Computed values

Crystal  Space group  Theory  Result
Hg5Cd12SnSe6S12  Cm, No. 8  r²SCAN+rVV10  cell volume V 1901 Å³; number of formula units Z 2
BaCu3InS4  Ama2  PET-OMat-S (machine-learned potential)  cell volume V 772.6 Å³; number of atoms in the cell 36; volume per atom 21.46 Å³
YPt6Sb  P4/mmm  optPBE-vdW  cell volume V (Z = 1) 140.4 Å³
Co6In2CN  Fm-3m, No. 225  MACE-MPA-0 (machine-learned potential)  cell volume V (40 atoms) 450.2 Å³